scandium platinum boride (ScPtB4) in #55 by DFT (r2SCAN) → unscreened plasma energy of the conduction electrons 2.95 eV, lowest plasmon excitation energy 21.08 eV, solar absorptance of an opaque sample 51 %, luminous transmittance T_lum for a 10 nm thin film 36 %, hyperbolic bandwidth 0.00 eV, average imaginary part of the interband relative permittivity (800–2500 nm) 30
YMgZn2 in P63/mmc by DFT (r2SCAN) → unscreened plasma energy of the conduction electrons 3.62 eV, smallest eigenvalue of the unscreened plasma frequency tensor 2.97 eV, lowest plasmon excitation energy 12.54 eV, negative of the ratio of the real to the imaginary part of the permittivity at 633 nm 0.05, solar absorptance of an opaque sample 43 %, luminous transmittance T_lum for a 10 nm thin film 22 %
intermetallic V2NiAu in #123 by DFT (r2SCAN) → unscreened plasma energy of the conduction electrons 3.67 eV, smallest eigenvalue of the unscreened plasma frequency tensor 3.48 eV, lowest plasmon excitation energy 12.78 eV, solar absorptance of an opaque sample 39 %, luminous transmittance T_lum for a 10 nm thin film 16 %, hyperbolic bandwidth 0.00 eV
intermetallic CaCu8In3 in #160 by DFT (r2SCAN) → unscreened plasma energy of the conduction electrons 4.70 eV, smallest eigenvalue of the unscreened plasma frequency tensor 4.65 eV, lowest plasmon excitation energy 12.46 eV, negative of the ratio of the real to the imaginary part of the permittivity at 633 nm 0.46, solar absorptance of an opaque sample 32 %, luminous transmittance T_lum for a 10 nm thin film 20 %
calcium chromium copper arsenide (CaCrCuAs2) in #119 by DFT (r2SCAN) → unscreened plasma energy of the conduction electrons 2.99 eV, smallest eigenvalue of the unscreened plasma frequency tensor 2.85 eV, lowest plasmon excitation energy 15.71 eV, solar absorptance of an opaque sample 60 %, luminous transmittance T_lum for a 10 nm thin film 41 %, hyperbolic bandwidth 0.00 eV
SrAg2ZnSn in Imm2 by DFT (r2SCAN) → unscreened plasma energy of the conduction electrons 4.91 eV, smallest eigenvalue of the unscreened plasma frequency tensor 4.37 eV, lowest plasmon excitation energy 10.81 eV, negative of the ratio of the real to the imaginary part of the permittivity at 633 nm 0.41, solar absorptance of an opaque sample 36 %, luminous transmittance T_lum for a 10 nm thin film 22 %
scandium nickel germanide (ScNi2Ge) in #194 by DFT (r2SCAN) → unscreened plasma energy of the conduction electrons 4.62 eV, smallest eigenvalue of the unscreened plasma frequency tensor 2.82 eV, lowest plasmon excitation energy 15.58 eV, negative of the ratio of the real to the imaginary part of the permittivity at 633 nm 0.04, solar absorptance of an opaque sample 45 %, luminous transmittance T_lum for a 10 nm thin film 36 %
Ca2Rh12Si7 in P-6 by DFT (r2SCAN) → unscreened plasma energy of the conduction electrons 2.00 eV, smallest eigenvalue of the unscreened plasma frequency tensor 1.79 eV, lowest plasmon excitation energy 18.72 eV, negative of the ratio of the real to the imaginary part of the permittivity at 633 nm 0.05, solar absorptance of an opaque sample 41 %, luminous transmittance T_lum for a 10 nm thin film 23 %
Nb2NiGe2 in C2/m by DFT (r2SCAN) → unscreened plasma energy of the conduction electrons 2.22 eV, smallest eigenvalue of the unscreened plasma frequency tensor 2.13 eV, lowest plasmon excitation energy 19.77 eV, solar absorptance of an opaque sample 45 %, luminous transmittance T_lum for a 10 nm thin film 22 %, hyperbolic bandwidth 0.00 eV
AsC2SbTa4 in #187 by DFT (r2SCAN) → unscreened plasma energy of the conduction electrons 4.63 eV, lowest plasmon excitation energy 21.42 eV, negative of the ratio of the real to the imaginary part of the permittivity at 633 nm 0.11, solar absorptance of an opaque sample 42 %, luminous transmittance T_lum for a 10 nm thin film 21 %, hyperbolic bandwidth 0.00 eV
zirconium ruthenium arsenide (ZrRuAs) in #62 by DFT (r2SCAN) → unscreened plasma energy of the conduction electrons 2.83 eV, smallest eigenvalue of the unscreened plasma frequency tensor 2.45 eV, lowest plasmon excitation energy 21.04 eV, solar absorptance of an opaque sample 48 %, luminous transmittance T_lum for a 10 nm thin film 21 %, hyperbolic bandwidth 0.00 eV
LiCa2Pt4Si3 in P-4m2 by DFT (r2SCAN) → unscreened plasma energy of the conduction electrons 4.39 eV, smallest eigenvalue of the unscreened plasma frequency tensor 3.38 eV, lowest plasmon excitation energy 15.60 eV, negative of the ratio of the real to the imaginary part of the permittivity at 633 nm 0.64, solar absorptance of an opaque sample 38 %, luminous transmittance T_lum for a 10 nm thin film 39 %
intermetallic Y5CuZn4 in #123 by DFT (r2SCAN) → unscreened plasma energy of the conduction electrons 3.83 eV, smallest eigenvalue of the unscreened plasma frequency tensor 3.44 eV, lowest plasmon excitation energy 12.61 eV, solar absorptance of an opaque sample 47 %, luminous transmittance T_lum for a 10 nm thin film 30 %, hyperbolic bandwidth 0.00 eV
B2CTh in #166 by DFT (r2SCAN) → unscreened plasma energy of the conduction electrons 3.91 eV, smallest eigenvalue of the unscreened plasma frequency tensor 3.47 eV, lowest plasmon excitation energy 17.00 eV, solar absorptance of an opaque sample 52 %, luminous transmittance T_lum for a 10 nm thin film 26 %, hyperbolic bandwidth 0.00 eV
lanthanum nickel gold phosphide (La2Ni4AuP3) in #115 by DFT (r2SCAN) → unscreened plasma energy of the conduction electrons 3.34 eV, smallest eigenvalue of the unscreened plasma frequency tensor 1.89 eV, lowest plasmon excitation energy 14.82 eV, solar absorptance of an opaque sample 48 %, luminous transmittance T_lum for a 10 nm thin film 29 %, hyperbolic bandwidth 0.00 eV
intermetallic Sr3Ni2 in #65 by DFT (r2SCAN) → unscreened plasma energy of the conduction electrons 2.61 eV, smallest eigenvalue of the unscreened plasma frequency tensor 2.20 eV, lowest plasmon excitation energy 6.11 eV, negative of the ratio of the real to the imaginary part of the permittivity at 633 nm 0.10, solar absorptance of an opaque sample 46 %, luminous transmittance T_lum for a 10 nm thin film 36 %
La6PtS5 in C2/m by r2SCAN+rVV10 → unscreened plasma energy of the conduction electrons 1.89 eV, smallest eigenvalue of the unscreened plasma frequency tensor 1.76 eV, lowest plasmon excitation energy 11.86 eV, negative of the ratio of the real to the imaginary part of the permittivity at 633 nm 0.85, solar absorptance of an opaque sample 49 %, luminous transmittance T_lum for a 10 nm thin film 76 %
intermetallic La2Pd2Ga3 in #12 by DFT (r2SCAN) → unscreened plasma energy of the conduction electrons 3.83 eV, smallest eigenvalue of the unscreened plasma frequency tensor 3.41 eV, lowest plasmon excitation energy 12.91 eV, negative of the ratio of the real to the imaginary part of the permittivity at 633 nm 0.33, solar absorptance of an opaque sample 38 %, luminous transmittance T_lum for a 10 nm thin film 25 %
intermetallic ScNiCu4 in #216 by DFT (r2SCAN) → unscreened plasma energy of the conduction electrons 4.45 eV, lowest plasmon excitation energy 9.52 eV, negative of the ratio of the real to the imaginary part of the permittivity at 633 nm 0.64, solar absorptance of an opaque sample 37 %, luminous transmittance T_lum for a 10 nm thin film 27 %, average imaginary part of the interband relative permittivity (800–2500 nm) 39
intermetallic La2Mg4IrAg in #38 by DFT (r2SCAN) → unscreened plasma energy of the conduction electrons 2.91 eV, smallest eigenvalue of the unscreened plasma frequency tensor 1.88 eV, lowest plasmon excitation energy 11.26 eV, negative of the ratio of the real to the imaginary part of the permittivity at 633 nm 0.27, solar absorptance of an opaque sample 40 %, luminous transmittance T_lum for a 10 nm thin film 25 %
Sr3Pt7Si2 in R-3m by DFT (r2SCAN) → unscreened plasma energy of the conduction electrons 4.44 eV, smallest eigenvalue of the unscreened plasma frequency tensor 3.37 eV, lowest plasmon excitation energy 21.51 eV, negative of the ratio of the real to the imaginary part of the permittivity at 633 nm 0.68, solar absorptance of an opaque sample 37 %, luminous transmittance T_lum for a 10 nm thin film 36 %
rhodium gallium phosphide (Rh2GaP) in #14 by DFT (r2SCAN) → unscreened plasma energy of the conduction electrons 3.67 eV, smallest eigenvalue of the unscreened plasma frequency tensor 2.63 eV, lowest plasmon excitation energy 20.34 eV, solar absorptance of an opaque sample 49 %, luminous transmittance T_lum for a 10 nm thin film 26 %, hyperbolic bandwidth 0.00 eV
AsIn3S2 in #71 by DFT (r2SCAN) → unscreened plasma energy of the conduction electrons 5.18 eV, smallest eigenvalue of the unscreened plasma frequency tensor 4.34 eV, lowest plasmon excitation energy 2.00 eV, width Δ(ħω) of the transparency band above the plasmon 0.00 eV, solar absorptance of an opaque sample 46 %, luminous transmittance T_lum for a 10 nm thin film 62 %
intermetallic SrNi4In in #216 by DFT (r2SCAN) → unscreened plasma energy of the conduction electrons 3.10 eV, lowest plasmon excitation energy 9.46 eV, negative of the ratio of the real to the imaginary part of the permittivity at 633 nm 0.82, solar absorptance of an opaque sample 37 %, luminous transmittance T_lum for a 10 nm thin film 37 %, average imaginary part of the interband relative permittivity (800–2500 nm) 52